First-principles data

strontium orthostannate (P4_2/ncm, No. 138), wavelength: 193, thickness: 2000, diameter: 80, bias: 5, gap: HSE06, bands: semilocal by a photodiode's simulation (drift-diffusion, with HSE06's gap and AMSET on r²SCAN's bands) -> photodetector bandwidth 4.21 GHz, quantum efficiency at a wavelength of 193 nm 100 %, η × f_3dB 4.21 GHz, saturation photocurrent per unit area 452.0 A/cm²